1. amorphous In–Ge–Sb–Se (20 at.% In, 6 at.% Ge, 21 at.% Sb and 53 at.% Se): r2SCAN+rVV10 (remark: a learned potential made the glass) density ρ 5.44 g/cm³
2. Ca2ZnAs2 (Cmc21): r²SCAN electron effective mass mn* (density of states) 0.54 mₑ, effective conduction band density of states (300 K) 9.9e+18 cm^-3, ΔE to next CB 0.52 eV, hole effective mass mh* 0.52 mₑ, density-of-states mass md* for holes 0.64 mₑ, effective density of states for holes at room temperature 1.3e+19 cm^-3
3. Ba₃SnP₃ (P2₁/c): r2SCAN and r2SCAN+rVV10 highest polar longitudinal optical phonon frequency 339 1/cm
4. Mg₃Ta₆O₁₁ (P3̄m1), mobile holes (h⁺): HSE06 + spin-orbit coupling S at carrier concentration 1e+18 cm⁻³ and T = 300 K 554 uV/K, S at carrier concentration 1e+19 cm⁻³ and T = 300 K 357 uV/K, S at carrier concentration 1e+20 cm⁻³ and T = 300 K 175 uV/K, S at carrier concentration 1e+21 cm⁻³ and T = 300 K 55 uV/K